formula & symmetry & system & theory & result \\
\hline
InGa5N5As & P3m1, #156 & - & r²SCAN & theoretical density 6.170 g/cm3; nearest-neighbor distance averaged over all atoms 2.002 Å; unit-cell parameter a 3.351 Å; lattice parameter c 16.84 Å; average nearest-neighbor distance at the 4-coordinate N site 2.027 Å \\
C2H18CdN2O12S2 & P-1, #2 & - & r2SCAN+rVV10 & mean N Bader volume 12.8 Å³; mean H Bader volume 2.8 Å³; mean Cd Bader volume 14.7 Å³; mean C Bader volume 7.9 Å³; mean S Bader volume 3.6 Å³; mean O Bader volume 16.9 Å³ \\
C12H8BrCuN2 & P-1 & - & r2SCAN+rVV10 & ΔHf 0.1 eV per atom \\
SnSb2Te4 & R-3m, #166 & -2.4% biaxial strain parallel to (0001) & BEEF-vdW & wavenumber of the lowest-lying optical phonon at the Brillouin zone centre (negative if imaginary) 30.41 cm^-1 \\
Ba3Ta4O12 & P-6m2, #187 & - & r²SCAN & ΔHf -3.1 eV per atom \\
Ti3Ru4Zn & R-3m, #166 & - & r²SCAN & average interband ε₂ between 800 and 2500 nm 32 \\
orthorhombic gallium(III) selenide & Imm2, #44 & - & r2SCAN+rVV10 & effective hole mass parallel to a 0.34 mₑ; c-axis hole effective mass 2.0 mₑ; mh* along b 4.0 mₑ \\
Y4Ni3RuSi4 & P-4m2 & - & r²SCAN & ωp 2.85 eV; RMS Fermi velocity 2.91 ×10⁵ m/s; ρ·λ 18.7 ×10⁻¹⁶ Ω m²; minimum unscreened plasma frequency 1.93 eV; plasma frequency along the direction where it is highest 3.22 eV; electrical resistivity times electron mean free path (ρ·λ) for transport along the best axis 14.7 ×10⁻¹⁶ Ω m² \\
Cu2HfSn & P6_3/mmc, #194 & - & r²SCAN & interband part of Im ε(ω) at a photon energy of 0.5 eV 27; interband part of Im ε(ω) at a photon energy of 0.75 eV 22; interband part of Im ε(ω) at a photon energy of 1 eV 21; interband part of Im ε(ω) at a photon energy of 1.25 eV 19; interband part of Im ε(ω) at a photon energy of 1.5 eV 22; interband part of Im ε(ω) at a photon energy of 2 eV 25 \\
iron ditelluride & Pa-3, #205 & (210) face & r2SCAN+rVV10 & γ_surf 0.5 J m⁻² \\
VCrB3 & Cmcm & - & r²SCAN & G-modulus 241 GPa; Young's modulus E 552 GPa; Poisson's ratio ν 0.15; theoretical density 5.60 g/cm3; modulus of hydrostatic compression 256 GPa; Ranganathan–Ostoja-Starzewski anisotropy index 0.15 \\
Ag2HgGeTe3S & Cm, #8 & - & r2SCAN+rVV10 and r2SCAN & C44 17.2 GPa; C55 21.3 GPa; C66 8.5 GPa; C15 -3.1 GPa; C25 -0.4 GPa; C35 -2.4 GPa \\
Sc4Pt3Ga & R-3m & - & r²SCAN & G-modulus 40.8 GPa; Young's modulus E 111 GPa; Poisson's ratio ν 0.36; theoretical density 9.62 g/cm3; modulus of hydrostatic compression 130 GPa; Ranganathan–Ostoja-Starzewski anisotropy index 0.44 \\
Ag5CuCl8 & I-4, #82 & - & r2SCAN+U+rVV10 & calculated electronic band gap 0.0 eV \\
SrPdO3 & Pbca & - & r2SCAN+rVV10 & calculated electronic band gap 1.8 eV \\
Tm5Co2Au & I4/mcm, #140 & (001) face & r²SCAN & vacuum work function 3.5 eV \\